Simulation summary

compound & space group & method & result \\
\hline
ZrTi5Pd6 & Cmmm & r2SCAN meta-GGA & conventional cell volume 382.3 Å³; number of atoms in the cell 24 \\
C10H4N2S2 & P-1 & HSE06+D3(BJ) & conventional cell volume (18 atoms) 224.7 Å³ \\
Au2ZnSiTe4 & I-42m & HSE06 hybrid DFT & conventional cell volume 470.3 Å³; number of formula units Z 2 \\
SrLuScGa2OS6 & P312 & r²SCAN+rVV10 & conventional cell volume (Z = 1) 273.8 Å³ \\
PbMgS2 & R-3m & PET-OMat-S (machine-learned potential) & conventional cell volume (hexagonal axes) 267.7 Å³; number of atoms in the cell 12 \\
In2Se3 & R3m & r2SCAN meta-GGA & conventional cell volume (hexagonal axes, Z = 3) 424.9 Å³ \\
In2BN3 & P63mc & PET-OMat-S (machine-learned potential) & conventional cell volume 152.4 Å³; number of formula units Z 2 \\
Zn2Hf7O16 & R-3 & DFT (PBEsol) & conventional cell volume (hexagonal axes) 867.1 Å³; number of formula units Z 3 \\
KTi7C26S14 & P3 & r²SCAN+rVV10 & conventional cell volume 766.1 Å³; number of atoms in the cell 48 \\
C10H20N4O6 & P21/c & r²SCAN+rVV10 & conventional cell volume (Z = 2) 648.0 Å³ \\
L12 Fe3Pd & Pm-3m & MACE-MPA-0 (machine-learned potential) & conventional cell volume 51.97 Å³; number of atoms in the cell 4 \\
Bi2NiRhO6 & P21/c & r²SCAN+U & conventional cell volume 241.2 Å³; number of atoms in the cell 20; volume per atom 12.06 Å³ \\
GdOCl & R-3m & r2SCAN meta-GGA & conventional cell volume (hexagonal axes) 372.8 Å³; number of formula units Z 6 \\
Mg8Ir2Bi & Cm & r2SCAN meta-GGA & conventional cell volume 435.6 Å³; number of formula units Z 2 \\
Cd2BO3F & R-3c & DFT (PBEsol) & conventional cell volume (hexagonal axes, Z = 6) 858.8 Å³ \\
SnSi5Ge3C3 & Pm & DFT (PBEsol) & conventional cell volume (Z = 1) 194.6 Å³ \\
Ba2LaUO6 & R-3 & r²SCAN+U & conventional cell volume (hexagonal axes) 530.1 Å³; number of formula units Z 3 \\
RbKU2O6 & Fm-3m & r2SCAN meta-GGA & conventional cell volume (40 atoms) 644.0 Å³ \\
BaCaSnP2 & Cmc21 & MACE-MPA-0 (machine-learned potential) & conventional cell volume (Z = 4) 573.6 Å³ \\
CsTl2RhF6 & P21/c & r2SCAN meta-GGA & conventional cell volume 399.0 Å³; number of atoms in the cell 20; volume per atom 19.95 Å³ \\
GaAl5PAs5 & Pm & PET-OMat-S (machine-learned potential) & conventional cell volume 277.2 Å³; number of formula units Z 1 \\
Cd6TiO8 & Fm-3m & DFT (PBEsol) & conventional cell volume (Z = 4) 805.0 Å³ \\
IrCo4Ni2 & R3m & r2SCAN meta-GGA & conventional cell volume (hexagonal axes) 240.3 Å³; number of atoms in the cell 21; volume per atom 11.44 Å³ \\
K2NaSbO4 & I-4 & DFT (PBEsol) & conventional cell volume (16 atoms) 292.8 Å³; volume per atom 18.30 Å³ \\